Ho₃InN (Pm-3m, cubic), element: F by r²SCAN (remark: 4f levels left out) → theoretical band gap once filled with F 0.00 eV